Computed values

L12 MnZn3 was studied in DFT (r2SCAN), where its density of states at the Fermi level equals 0.37 per eV per atom.
Within r2SCAN+rVV10, K3ScP2 (Ibam, no. 72) is found to have a vibrational free energy F_vib at T = 50 K of 29 meV atom⁻¹, a vibrational free energy F_vib at T = 100 K of 24 meV atom⁻¹, a vibrational free energy F_vib at T = 200 K of 2 meV atom⁻¹, a vibrational free energy F_vib at T = 298 K of -31 meV atom⁻¹, a vibrational free energy F_vib at T = 600 K of -175 meV atom⁻¹ and a vibrational free energy F_vib at T = 1000 K of -425 meV atom⁻¹.
Holes in ordered Sc2Se2.5S0.5 (C2/m, no. 12) was studied in HSE06+SOC, where its Seebeck coefficient at 300 K and a carrier concentration of 1e+18 cm⁻³ equals 446 uV/K, its Seebeck coefficient at 300 K and a carrier concentration of 1e+19 cm⁻³ equals 258 uV/K, its Seebeck coefficient at 300 K and a carrier concentration of 1e+20 cm⁻³ equals 109 uV/K and its Seebeck coefficient at 300 K and a carrier concentration of 1e+21 cm⁻³ equals 37 uV/K.
Within hybrid DFT (HSE06), Ba4Mg2PdAuSn4 (Imm2, no. 44) is found to have a volume of 33.5 Å^3/atom.
Within DFT (r2SCAN), LaCo4Sb12 (Im-3) is found to have a density of states at the Fermi level of 0.36 per eV per atom.
LaNb3O9(1 0 -1) surface (P21/m, no. 11) (La termination above 2 O) was studied in DFT (r2SCAN), where its theoretical Eg,surf equals 2.78 eV.
Within DFT (r2SCAN), MnCo3Pd2Ni2 (P-4m2, no. 115) is found to have a compression modulus of 181 GPa.
Within hybrid DFT (HSE06), Mg2Hg2SSe3 (P3m1) (-3% biaxial strain in the (10-10) plane) is found to have a length of lattice vector c of 13.36 Å, a crystallographic density Dx of 5.688 g/cm³, a mean distance to the closest neighbouring atom of 2.541 Å, a shortest S–X distance (X in the first shell) of 2.432 Å, a longest center-to-vertex distance in the S coordination polyhedron of 2.574 Å and an out-of-plane strain normal to (10-10) of 3.192 %.
Within DFT (r2SCAN), Mg2WB6 (P6/mmm, no. 191) is found to have a principal component of the electric field gradient at the magnesium site of -0.09 ×10²¹ V/m², a magnesium electric field gradient (EFG) asymmetry parameter of 0.00, a Mg quadrupolar coupling constant CQ (absolute value) of 0.439 MHz, a highest nuclear quadrupole resonance frequency of magnesium of 0.132 MHz, a principal component of the electric field gradient at the tungsten site of 15.1 ×10²¹ V/m² and a tungsten electric field gradient (EFG) asymmetry parameter of 0.00.
a Sn/BeTe (110) Schottky contact was studied in r2SCAN with HSE06 band edges (remark: this method failed a lab check: a barrier's change between two contacts on one III–V crystal; this method failed a lab check: a barrier's change between two nitrides or other such compounds on Si or Ge), where its Schottky barrier to the conduction band equals 1.63 eV and its Schottky barrier to the valence band equals 0.779 eV.
Within r2SCAN+U, TiO (P-6m2) is found to have a dNN(Ti–O) of 2.15 Å.
Within r2SCAN+D3(BJ), Mo2Re2S5TeSe2 (Pm, no. 6) (under uniaxial strain of +1.5% in the [100] direction) is found to have a longest center-to-vertex distance in the Mo coordination polyhedron of 2.722 Å and an average transverse strain of -0.267 %.
The (0001) surface of CrS2 (R3m) (ending in S over Cr, from the bulk band edges) was studied in hybrid DFT (HSE06), where its surface ionization potential (IP) equals 6.88 eV.
Sb3AsS6 (Pmc21, no. 26) was studied in r2SCAN and r2SCAN+rVV10, where its refractive index na (E ∥ a) equals 3.850, its refractive index nb (E ∥ b) equals 3.439 and its refractive index for light polarized along the c axis equals 2.797.
Within DFT (r2SCAN), Ba2BiTaO6 (R-3, no. 148) is found to have a maximum phonon frequency of 776 1/cm, a first moment of the normalized phonon density of states of 245 1/cm, a ΘD from the first moment of the phonon DOS of 471 K, a maximum phonon gap width Δω_max of 78 1/cm, a ZPVE of 45.6 meV atom⁻¹ and a specific heat capacity at constant volume cV (T = 298 K) of 0.282 kJ/(kg K).
Within DFT (r2SCAN), LaAu2Ge3 (I4/mmm, no. 139) is found to have a DOS at EF with SOC of 0.32 per eV per atom.
Within DFT (r2SCAN), ordered Hf0.5Zr0.5O2 (P-4m2, no. 115) (at T = 300 K) is found to have a phonon frequency at which cumulative κ_lat reaches 50% of the total of 173 1/cm and a phonon frequency at which cumulative κ_lat reaches 90% of the total of 491 1/cm.
Within r2SCAN+rVV10, RbFeZrSe3 (P21/m, no. 11) is found to have a net magnetization of 0.00 μB per atom.
AgZn2GaSe4 (I-42m) was studied in r2SCAN+rVV10, where its volume equals 23.4 Å^3/atom.
In2PtAg (P4/mmm, no. 123) was studied in DFT (r2SCAN) (remark: doubtful), where its average Fermi velocity equals 9.987 10⁵ m/s.
Within DFT-PBEsol, MgPbSn2Te4 (P2/m, no. 10) ((001) in-plane biaxial strain of +1.5%) is found to have a lowest optical phonon frequency at Γ (imaginary shown as negative) of 32.25 1/cm.
BaAs2Se4 (Cc) was studied in r2SCAN+rVV10, where its mean atoms-in-molecules (AIM) charge on Ba equals 1.49 e, its mean atoms-in-molecules (AIM) charge on As equals 0.47 e and its mean atoms-in-molecules (AIM) charge on Se equals -0.61 e.
AlCrF6 (R-3) (at 300 K) was studied in r2SCAN+U, where its phonon frequency at which cumulative κ_lat reaches 50% of the total equals 102 1/cm and its phonon frequency at which cumulative κ_lat reaches 90% of the total equals 297 1/cm.
Ag5(PO4)Se (P4/nmm, no. 129) was studied in r2SCAN+SOC (remark: The undoped crystal's own electrons and holes change the coefficient by 10 μV/K or more up to 10¹⁸ per cm³ at 600 K and up to 10¹⁹ at 900 K, and the second set's often at heavier doping and lower temperature too. Those values hang on the gap, and on giving electrons and holes the same relaxation time. r2SCAN usually makes a gap too narrow. HSE06 gives these bands a gap of 1.34 eV), where its carrier concentration n = p in the undoped material at 600 K equals 1.4e+17 cm⁻³ and its carrier concentration n = p in the undoped material at 900 K equals 1.9e+18 cm⁻³.